DFT results

r2SCAN shifted to the HSE06 gap run on GaAg2BS4 (space group I-4, tetragonal) finished: refractive index at long wavelengths = 2.51, electronic permittivity = 6.31, refractive index at 589 nm = 2.65, birefringence at long wavelengths = 0.068, birefringence at 589 nm = 0.071, Abbe number = 13
HSE06 run on SnAg5 (space group C2/m, monoclinic), (010) slab, 8.8 Å film (remark: doubtful) finished: work function = 3.80 eV
AM05 run on Al2PtCo2IrMn2 (space group P-4m2, tetragonal) finished: magnetic moment = 1.13 μB/atom
HSE06 run on CuAu-I ordered InGaAs2 (space group P-4m2), S on As's site, an ordered alloy finished: net spin moment (charge +1) = 0 μB